Simulation summary

cubic SrLa₃Fe (Pm3̄m); r2SCAN meta-GGA; logarithmic derivative of the magnetic moment with respect to volume: 1.68; B: 20.7 GPa